La3Si2 [P4/mbm] by r²SCAN → tensile strain at maximum stress 36 %, c-axis ideal tensile strength σ_ideal 11.4 GPa
Cu6NbO8 [I422, no. 97] by r²SCAN → tensile strain at maximum stress 28 %, c-axis ideal tensile strength σ_ideal 32.6 GPa